Simulation summary

[r2SCAN+rVV10] CoCl2O8 (No. 148): unit cell volume (hexagonal axes) = 413.2 Å³, number of atoms in the cell = 33
[DFT-PBE] tetragonal Ru2Sr3O7: conventional cell volume = 322.1 Å³, number of atoms in the cell = 24
[SevenNet-0 (machine-learned potential)] In3ScN4 (No. 215): unit cell volume = 126.1 Å³, number of atoms in the cell = 8
[DFT-r2SCAN] Cd3PAs (No. 67): unit cell volume = 497.6 Å³, number of atoms in the cell = 20
[r2SCAN+rVV10] Ga4Na3KTe8 (No. 89): unit cell volume = 465.4 Å³, number of atoms in the cell = 16
[DFT-PBEsol] rock-salt GeSe (No. 225): unit cell volume (8 atoms) = 172.1 Å³
[SevenNet-0 (machine-learned potential)] Sr3LaRuZnO8 (Amm2): cell volume (28 atoms) = 399.6 Å³, volume per atom = 14.27 Å³
[r2SCAN+rVV10] AgLaSe2 (No. 9): unit cell volume (16 atoms) = 442.9 Å³
[rSCAN] Sc2InGaO6 (P-6m2): conventional cell volume = 120.2 Å³, number of atoms in the cell = 10
[MACE-MPA-0 (machine-learned potential)] In4Al3P2Sb5 (R3m): cell volume V (hexagonal axes) = 1275 Å³, number of formula units Z = 3
[DFT (LDA)] YVB4 (P6/mmm): volume of the conventional unit cell = 55.46 Å³, number of atoms in the cell = 6, volume per atom = 9.243 Å³
[DFT-r2SCAN] SnAlPd (No. 216): unit cell volume = 233.9 Å³, number of atoms in the cell = 12